compound	space group	functional	ΔE_mix vs. F-43m CdTe and F-43m CdSe [meV/atom]
tetragonal ordered CdTe0.5Se0.5	P-4m2	bond-order (force field)	8.488